DFT results

Ti3Au2Pb in P4/mmm; r2SCAN meta-GGA; magnetic moment 0.66 μB/atom
Al11 Cr4 in #2, (100) surface plane, top layer a half layer of Al, then Al and 2 Al; r2SCAN meta-GGA; moment within spheres of topmost atoms (Cr) 2.94 μB
Ru1 Si2 Zr6 in #189; BLYP; density of states within about 0.4 eV of the Fermi level 1.100 states/eV per atom
Ge2 Na6 Se7 in #15; r2SCAN+rVV10; mean Bader basin volume (Na) 10.5 Å³; mean Bader basin volume (Ge) 15.4 Å³; mean Bader basin volume (Se) 41.9 Å³
Eu3 O6 Sb1 in #148; r2SCAN meta-GGA; resistivity times mean free path along worst axis 156 ×10⁻¹⁶ Ω m²; spin polarisation of current 100 %
Ba2 Bi6 Rh1 in #164; r2SCAN+rVV10; plasma frequency 3.50 eV; rms Fermi velocity 5.76 ×10⁵ m/s; resistivity times mean free path 24.7 ×10⁻¹⁶ Ω m²; lowest plasma frequency 2.67 eV; highest plasma frequency 3.85 eV; resistivity times mean free path along best axis 21.0 ×10⁻¹⁶ Ω m²
La4N2S3 in Pnnm, electrons; HSE06+SOC; Seebeck coefficient at 900 K (doping 1e+18 per cm³) -646 μV/K; Seebeck coefficient at 900 K (doping 1e+19 per cm³) -448 μV/K; Seebeck coefficient at 900 K (doping 1e+20 per cm³) -254 μV/K; Seebeck coefficient at 900 K (doping 1e+21 per cm³) -80 μV/K
Pd1 Rh1 Si2 Y1 in #119; r2SCAN meta-GGA; nearest neighbours (Si–Si) 2.36 Å; nearest neighbours (Pd–Si) 2.43 Å; nearest neighbours (Rh–Si) 2.43 Å; nearest neighbours (Y–Si) 3.10 Å
Au2 Ho1 in #139; vdW-DF2; lattice constant a 3.867 Å; lattice constant c 9.302 Å [measured: a = 3.675 Å (C11 type)]
CdSnSbP in Cc, at 300 K; r2SCAN+rVV10; lattice thermal conductivity (a) 6.2 W/(m K); lattice thermal conductivity (b) 5.9 W/(m K); lattice thermal conductivity (c) 6.2 W/(m K)
Ca1 O2 in #205; HSE06 hybrid DFT; theoretical least direct gap 5.83 eV; density 3.01 g/cm³; energy above competing phases 58 meV/atom [measured: Ca1 O2 (I4/mmm): density = 3.23 g/cm³]
Ga4 Mg3 Pd4 in #71; r2SCAN meta-GGA; absorption of a small sphere in water (400 to 700 nm) 20 μm²/μm³; absorption of a small sphere in water (700 to 1350 nm) 2.8 μm²/μm³
Se3 Ta1 in #11, holes; r2SCAN+SOC (remark: The undoped crystal's own electrons and holes change the coefficient by 10 μV/K or more up to 10²⁰ per cm³ at 300 K, up to 10²¹ at 600 K and up to 10²¹ at 900 K, and the second set's often at heavier doping and lower temperature too. Those values hang on the overlap, and on giving electrons and holes the same relaxation time. r2SCAN can close a real gap. HSE06 gives these bands no gap); highest power factor over relaxation time (300 K) 6.8 ×10¹⁰ W/(m K² s); highest power factor over relaxation time (600 K) 6.3 ×10¹⁰ W/(m K² s); highest power factor over relaxation time (900 K) 5.3 ×10¹⁰ W/(m K² s)
Co2 Ni1 Sc4 Zn1 in #166, +1.5% [1-100] uniaxial strain; r2SCAN meta-GGA; lattice constant a 4.520 Å; lattice constant c 21.89 Å; density 5.479 g/cm³; mean distance to the nearest neighbour 2.686 Å; shortest distance from Ni to its first shell of neighbours 2.670 Å; longest distance from Ni to its first shell of neighbours 2.758 Å
Cu1 Sc1 Te2 in #160; DFT (PBEsol); lowest optical phonon at the zone centre (negative if imaginary) 20.46 cm⁻¹
Al1 C2 Cr4 Zn1 in #187; r2SCAN meta-GGA; field gradient Vzz (Zn) -6.75 ×10²¹ V/m²; field gradient's asymmetry (Zn) 0.01; quadrupole coupling size (Zn) 19.9 MHz; highest NQR line (Zn) 5.97 MHz; field gradient Vzz (Al) -3.32 ×10²¹ V/m²; field gradient's asymmetry (Al) 0.02
Bi2 O9 Si3 in #176, W replacing Si (W_{Si}), sublattice concentration 1/6; DD-RSH-CAM (remark: doubtful); theoretical widest gap near the Fermi level 4.025 eV
In2 O6 V1 Zn1 in #1; r2SCAN+U; energy above hull 57 meV/atom; density 6.38 g/cm³
N1 Ta1 Ti1 in #129; mBEEF; volume 12.4 Å³/atom
Br1 Cs1 F6 in #166, (11-20) surface plane, 5.8 Å thick layer; r2SCAN meta-GGA; mean distance to the nearest neighbour 2.032 Å; distance between the film's outermost nuclei 5.639 Å; shortest distance between two atoms 1.857 Å
Ce1 Cr2 Cs1 O8 in #12; r2SCAN+U; electron density of states mass 2.1 m_e; effective density of conduction states at 300 K 7.5e+19 per cm³; distance to the next conduction band of its spin 0.08 eV; distance to the conduction bottom of the other spin 0.03 eV; hole density of states mass 28 m_e; effective density of valence states at 300 K 3.7e+21 per cm³
Ir1 Pd1 Zr6 in #139; r2SCAN meta-GGA; colour CIELAB (L*) 83; colour CIELAB (a*) 1; colour CIELAB (b*) 7; colour CIELAB (C*) 7
F1 La1 O4 Te1 in #12; r2SCAN shifted to the HSE06 gap; onset of direct absorption at 1 per μm 5.26 eV; theoretical onset above band gap 0.21 eV; onset of direct absorption at 10 per μm 5.55 eV; direct absorption at 589 nm 0.00 per μm; efficiency of an ideal solar cell 0.5 μm thick by direct absorption 0.0 %
SrMgSn in Pnma; r2SCAN meta-GGA; elastic constant (C44) 41.1 GPa; elastic constant (C55) 29.5 GPa; elastic constant (C66) 32.9 GPa
Fe1 Mo2 O8 Tl1 in #62; r2SCAN+U; elastic constant (C44) 9.0 GPa; elastic constant (C55) 29.0 GPa; elastic constant (C66) 31.7 GPa
ordered Ta0.25Nb0.75Ni in #107; r2SCAN meta-GGA; volume 14.4 Å³/atom
YNiBi(110) [F-43m] grown on La2Zr2O7(110) [Fd-3m]; r2SCAN+rVV10 with HSE06 band edges; valence offset (film less substrate) 4.72 eV; conduction offset (film less substrate) -0.61 eV
HfTi2Zn9 in R-3m; r2SCAN meta-GGA (remark: metallic, and in good metals electrons carry most of the heat); bulk over shear modulus 1.68; longitudinal sound speed 5.14 km/s; transverse sound speed 2.97 km/s; mean sound speed 3.29 km/s; Debye temperature 398 K; minimum lattice thermal conductivity 1.0 W/(m K)
Br4 Mn1 Sr1 in #66; r2SCAN+U+rVV10 shifted to the HSE06 gap; onset of direct absorption at 1 per μm 5.10 eV; theoretical onset above band gap 0.49 eV; onset of direct absorption at 10 per μm 5.66 eV; direct absorption at 589 nm 0.00 per μm; efficiency of an ideal solar cell 0.5 μm thick by direct absorption 0.0 %
Ca1 Y8 in #139; r2SCAN meta-GGA; formation energy 0.08 eV/atom
C1 Ge3 Te4 Y8 in #166, neutral Y self-interstitial (Y_{i}), periodic cell with 32 atoms; DFT-LDA (remark: doubtful: the moment doesn't fit the electron count, so bands are partly filled on this k-mesh); theoretical gap between filled and empty levels 0.000 eV
Fe1 La1 Si2 in #2; r2SCAN meta-GGA; resistivity times mean free path along worst axis 51.3 ×10⁻¹⁶ Ω m²